Calculated properties

Task: estimate the DFT-r2SCAN result for CsScH2P2O8 [P21/c, No. 14] (+3% uniaxial strain along [100]).
Answer: largest P–ligand distance in the first coordination shell 1.607 angstrom and mean ε<sub>trans</sub> -0.821 %